DFT results

We ran OFR2 on InAlS2 (Ima2) and found that its unit-cell volume is 370.8 Å³ and its number of atoms in the cell is 16.
We ran r²SCAN on CsCuC2 (P42/mmc) and found that its unit cell volume is 223.9 Å³ and its number of formula units Z is 2.